Calculated properties

Formula, Symmetry, Case, Method, Number of unpaired electrons in the +1 charge state, Number of unpaired electrons in the 0 charge state, Number of unpaired electrons in the -1 charge state
AgCsO, "I4/mmm, #139", silver self-interstitial, r2SCAN+rVV10 with HSE06 band edges, 0.00, 1, 0.00